First-principles data

Formula  Space group  Functional  Result
BeBaO2  P3121, #152  r2SCAN meta-GGA  m_e* in the ab plane 2.0 m₀; effective electron mass in the c direction 4.5 m₀
CuLi6F8  I4/mmm, #139  r2SCAN meta-GGA  m_e* in the ab plane 5.0 m₀
Zn2OF2  Ibam  r2SCAN meta-GGA  effective electron mass in the c direction 0.34 m₀; effective electron mass in the a direction 0.35 m₀; electron m* (∥ b) 0.39 m₀
Cs2SeOF4  Cmcm, #63  r2SCAN meta-GGA  effective electron mass in the a direction 1.3 m₀; effective electron mass in the c direction 2.6 m₀; electron m* (∥ b) 7.8 m₀
ScBi2O4F  P4/mmm, #123  r2SCAN meta-GGA  m_e* in the ab plane 0.28 m₀; effective electron mass in the c direction 0.30 m₀
monoamminelithium chloride  Cmc21, #36  r²SCAN+rVV10  electron m* (∥ b) 0.48 m₀; effective electron mass in the a direction 0.50 m₀; effective electron mass in the c direction 0.57 m₀
NbCsBr3Cl3  R3m, #160  r²SCAN+rVV10  m_e* in the ab plane 2.0 m₀; effective electron mass in the c direction 2.2 m₀
UBi2BaS6  R-3, #148  r²SCAN+rVV10  m_e* in the ab plane 17 m₀; effective electron mass in the c direction 11 m₀
DyH2I  R-3m  r²SCAN+rVV10  m_e* in the ab plane 0.99 m₀; effective electron mass in the c direction 2.5 m₀
YErTl2Se4  P2/m, #10  r²SCAN+rVV10  electron m* (∥ b) 0.80 m₀; electron effective mass m_e* at 11° from a 0.82 m₀; electron m* at 11° relative to the a–b plane normal 1.3 m₀
Ba2(CN2)Br2  C2/m  r²SCAN+rVV10  electron m* (∥ b) 0.45 m₀; electron m* at 25° relative to the a–b plane normal 0.53 m₀; electron effective mass along an axis tilted 10 degrees from [10−1] 0.71 m₀
K7O2BrCl2  I4/mmm  r²SCAN+rVV10  m_e* in the ab plane 0.47 m₀; effective electron mass in the c direction 0.58 m₀
Na3Ce2AcS6  C2/m  r²SCAN+rVV10  electron m* at 13° relative to the a–b plane normal 2.8 m₀; electron effective mass m_e* at 13° from a 3.7 m₀; electron m* (∥ b) 4.1 m₀
KNOF2  Pnma, #62  r2SCAN meta-GGA  effective electron mass in the c direction 5.5 m₀; electron m* (∥ b) 7.1 m₀; effective electron mass in the a direction 14 m₀
NaTlSrCl6  P-31c  r²SCAN+rVV10  m_e* in the ab plane 1.5 m₀; effective electron mass in the c direction 1.2 m₀
SnSc2Tl2Se6  C2/m, #12  r²SCAN+rVV10  electron effective mass m_e* at 2° from a 0.42 m₀; electron m* (∥ b) 0.48 m₀; electron m* at 2° relative to the a–b plane normal 3.5 m₀